DFT results

According to r2SCAN shifted to the HSE06 gap, Ca2CuP [P2_1/m, no. 11] has a calculated absorption threshold measured from the band-gap energy of 0.43 eV, an E_onset (direct absorption, α = 10/μm) of 1.35 eV, an optical absorption coefficient for vertical transitions at a wavelength of 589 nm of 43 per μm and a theoretical maximum power conversion efficiency of a 0.5 μm thick solar cell from direct absorption of 1.1 %.
According to r2SCAN+U shifted to the HSE06 gap, Mn2O3 [P-1, no. 2] has a calculated absorption threshold measured from the band-gap energy of 0.16 eV, an E_onset (direct absorption, α = 10/μm) of 2.77 eV, an optical absorption coefficient for vertical transitions at a wavelength of 589 nm of 0.00 per μm and a theoretical maximum power conversion efficiency of a 0.5 μm thick solar cell from direct absorption of 8.8 %.
According to r2SCAN+rVV10 shifted to the HSE06 gap, C15H9BrClN2O3Re [P-1, no. 2] has a calculated absorption threshold measured from the band-gap energy of 0.05 eV, an E_onset (direct absorption, α = 10/μm) of 2.79 eV, an optical absorption coefficient for vertical transitions at a wavelength of 589 nm of 0.00 per μm and a theoretical maximum power conversion efficiency of a 0.5 μm thick solar cell from direct absorption of 9.2 %.
According to r2SCAN+rVV10 shifted to the HSE06 gap, Ra2NCl [R-3m] has a calculated absorption threshold measured from the band-gap energy of 0.93 eV, an E_onset (direct absorption, α = 10/μm) of 3.00 eV, an optical absorption coefficient for vertical transitions at a wavelength of 589 nm of 0.26 per μm and a theoretical maximum power conversion efficiency of a 0.5 μm thick solar cell from direct absorption of 10.8 %.
According to r2SCAN shifted to the HSE06 gap with spin–orbit coupling, Rb3Y2ScTe6 [C2/m] has a calculated absorption threshold measured from the band-gap energy of 0.80 eV, an E_onset (direct absorption, α = 10/μm) of 2.71 eV, an optical absorption coefficient for vertical transitions at a wavelength of 589 nm of 0.00 per μm and a theoretical maximum power conversion efficiency of a 0.5 μm thick solar cell from direct absorption of 9.2 %.
According to r2SCAN+U shifted to the HSE06 gap, BaSrInWO6 [C2/c, no. 15] has a calculated absorption threshold measured from the band-gap energy of 1.39 eV, an E_onset (direct absorption, α = 10/μm) of 4.50 eV, an optical absorption coefficient for vertical transitions at a wavelength of 589 nm of 0.23 per μm and a theoretical maximum power conversion efficiency of a 0.5 μm thick solar cell from direct absorption of 7.8 %.
At the r2SCAN+rVV10 shifted to the HSE06 gap level, CsCePo2 [R-3m, no. 166] shows a calculated absorption threshold measured from the band-gap energy of 0.89 eV, an E_onset (direct absorption, α = 10/μm) of 3.27 eV, an optical absorption coefficient for vertical transitions at a wavelength of 589 nm of 0.24 per μm and a theoretical maximum power conversion efficiency of a 0.5 μm thick solar cell from direct absorption of 8.1 %.
According to r2SCAN shifted to the HSE06 gap, Na2AgAs [Cmcm, no. 63] has a calculated absorption threshold measured from the band-gap energy of 0.30 eV, an E_onset (direct absorption, α = 10/μm) of 1.70 eV, an optical absorption coefficient for vertical transitions at a wavelength of 589 nm of 25 per μm and a theoretical maximum power conversion efficiency of a 0.5 μm thick solar cell from direct absorption of 27.4 %.